Calculated properties

AM05 run on Fe2CoPb [F-43m] finished: unit cell volume (Z = 4) = 215.7 Å³
r2SCAN+rVV10 run on C₉H₁₁ClN₂O [#2] finished: unit cell volume (Z = 2) = 463.7 Å³
DFT-PBEsol run on half-Heusler LaPtBi [F-43m] finished: unit cell volume = 323.7 Å³, number of atoms in the cell = 12
DFT-PBE run on Pb₂TiSnO₆ [#25] finished: unit cell volume = 138.1 Å³, number of formula units Z = 1, volume per atom = 13.81 Å³